Calculated properties

formula; space group; functional; remark; electron effective mass [m0]
Na5AuSb2; R-3m; r²SCAN+rVV10; -; 0.50
Rb2BaCd2Se2S2; Cm; GGA-PBEsol; -; 0.25
triclinic C4H8N3O4As; P1; rVV10; doubtful; 4.70
hexagonal Ru2LuBa3O9; P63/mmc; r²SCAN; -; 9.90